First-principles data

Task: estimate the GGA-PBEsol result for Sr2Tl2NP (Pmmm).
Answer: unit cell volume (Z = 1) 163.2 Å³